At the MACE-MPA-0 (machine-learned potential) level, Sr₂ZnAsPO₈ in R3m shows a cell volume (hexagonal axes, Z = 3) of 510.0 Å³.
At the r2SCAN+U level, CuFeRh2O5 in P63/mmc shows a cell volume (Z = 2) of 203.0 Å³ and a volume per atom of 11.28 Å³.
At the GGA-PBE level, K₂CoNiF₆ in P4/mmm (remark: doubtful: a missing or small moment may come from starting with too little spin, or none) shows a cell volume of 131.2 Å³ and a number of atoms in the cell of 10.
According to GGA-PBEsol, Ta₅SiC₆ in P31m has a cell volume (Z = 1) of 149.3 Å³.
At the r²SCAN level, CoIr3Si4 in Pm shows a cell volume of 107.5 Å³, a number of atoms in the cell of 8 and a volume per atom of 13.44 Å³.
According to r²SCAN, BaCaAl4Se4Te4 in C222 has a cell volume of 870.5 Å³ and a number of formula units Z of 2.
At the HSE12s level, HfTiNi in Pnma shows a cell volume of 198.1 Å³ and a number of formula units Z of 4.
According to PET-OMat-S+D3(BJ) (machine-learned potential), SiSe₂ in Ibam (remark: doubtful: it relaxed to a cell whose proportions differ from the given one's by over 8%) has a cell volume of 324.9 Å³, a number of formula units Z of 4 and a volume per atom of 27.07 Å³.